First-principles data

Y$_4$O$_4$S$_3$ [Amm2] / DFT-r2SCAN / single-crystal elastic constant C11: 195 GPa / single-crystal elastic constant C12: 59.5 GPa / single-crystal elastic constant C13: 55.8 GPa / single-crystal elastic constant C22: 217 GPa / single-crystal elastic constant C23: 61.1 GPa / single-crystal elastic constant C33: 159 GPa
Ga$_2$AgCa$_8$ [C2/m] / DFT-r2SCAN / single-crystal elastic constant C11: 37.9 GPa / single-crystal elastic constant C12: 19.0 GPa / single-crystal elastic constant C13: 15.3 GPa / single-crystal elastic constant C22: 53.0 GPa / single-crystal elastic constant C23: 20.5 GPa / single-crystal elastic constant C33: 43.1 GPa
AgPdMg$_3$ [Cmcm] / DFT-r2SCAN / single-crystal elastic constant C44: 54.1 GPa / single-crystal elastic constant C55: 17.1 GPa / single-crystal elastic constant C66: 54.3 GPa
Ag$_2$PdBa$_2$ [C2/m] / DFT-r2SCAN / single-crystal elastic constant C44: 14.5 GPa / single-crystal elastic constant C55: 16.5 GPa / single-crystal elastic constant C66: 13.8 GPa / single-crystal elastic constant C15: -3.2 GPa / single-crystal elastic constant C25: -4.1 GPa / single-crystal elastic constant C35: -4.3 GPa
AlC$_3$NH$_8$Cl$_2$ [P$\bar{1}$] / r2SCAN+rVV10 / single-crystal elastic constant C24: -0.6 GPa / single-crystal elastic constant C25: 0.1 GPa / single-crystal elastic constant C26: 0.2 GPa / single-crystal elastic constant C34: 0.8 GPa / single-crystal elastic constant C35: -0.6 GPa / single-crystal elastic constant C36: 0.7 GPa
Co$_4$GdB$_4$ [P4$_2$/nmc] / DFT-r2SCAN / single-crystal elastic constant C11: 401 GPa / single-crystal elastic constant C12: 182 GPa / single-crystal elastic constant C13: 121 GPa / single-crystal elastic constant C33: 477 GPa / single-crystal elastic constant C44: 78.4 GPa / single-crystal elastic constant C66: 159 GPa
BaLaAlSe4 [P21/m] / r2SCAN+rVV10 (remark: elastically unstable) / single-crystal elastic constant C46: -5.4 GPa
Ca3Pt2As4 [C2/m] / DFT-r2SCAN / single-crystal elastic constant C46: -8.3 GPa
Zn$_4$ZrCa$_3$ [P4/mmm] / DFT-r2SCAN / single-crystal elastic constant C11: 77.5 GPa / single-crystal elastic constant C12: 39.6 GPa / single-crystal elastic constant C13: 33.2 GPa / single-crystal elastic constant C33: 77.2 GPa / single-crystal elastic constant C44: 38.5 GPa / single-crystal elastic constant C66: 48.6 GPa
Ga$_3$ZnON$_3$ [P1] / DFT-r2SCAN / single-crystal elastic constant C24: -1.0 GPa / single-crystal elastic constant C25: 0.0 GPa / single-crystal elastic constant C26: -0.1 GPa / single-crystal elastic constant C34: -3.5 GPa / single-crystal elastic constant C35: 0.1 GPa / single-crystal elastic constant C36: -0.3 GPa
RuYGe$_2$ [P2$_1$/m] / DFT-r2SCAN / single-crystal elastic constant C11: 197 GPa / single-crystal elastic constant C12: 89.0 GPa / single-crystal elastic constant C13: 69.7 GPa / single-crystal elastic constant C22: 155 GPa / single-crystal elastic constant C23: 93.7 GPa / single-crystal elastic constant C33: 214 GPa
zinc hexafluorotitanate [R$\bar{3}$] / DFT-r2SCAN / single-crystal elastic constant C11: 50.4 GPa / single-crystal elastic constant C12: -19.3 GPa / single-crystal elastic constant C13: 19.1 GPa / single-crystal elastic constant C33: 85.8 GPa / single-crystal elastic constant C44: 42.0 GPa / single-crystal elastic constant C14: -18.9 GPa
C4H7LiO2 [P21/c] / r2SCAN+rVV10 / single-crystal elastic constant C11: 22.7 GPa / single-crystal elastic constant C12: 9.4 GPa / single-crystal elastic constant C13: 10.6 GPa / single-crystal elastic constant C22: 28.9 GPa / single-crystal elastic constant C23: 10.2 GPa / single-crystal elastic constant C33: 15.6 GPa
Al$_4$As$_2$O$_9$ [Pbam] / DFT-r2SCAN / single-crystal elastic constant C44: 95.7 GPa / single-crystal elastic constant C55: 80.6 GPa / single-crystal elastic constant C66: 98.8 GPa
Al$_2$Co$_{15}$Pr$_2$ [R$\bar{3}$m] / DFT-r2SCAN / single-crystal elastic constant C11: 237 GPa / single-crystal elastic constant C12: 116 GPa / single-crystal elastic constant C13: 87.7 GPa / single-crystal elastic constant C33: 252 GPa / single-crystal elastic constant C44: 37.3 GPa / single-crystal elastic constant C14: -9.8 GPa
BaZnInGa2 [Imm2] / DFT-r2SCAN / single-crystal elastic constant C11: 77.3 GPa / single-crystal elastic constant C12: 26.6 GPa / single-crystal elastic constant C13: 40.8 GPa / single-crystal elastic constant C22: 79.8 GPa / single-crystal elastic constant C23: 38.3 GPa / single-crystal elastic constant C33: 82.3 GPa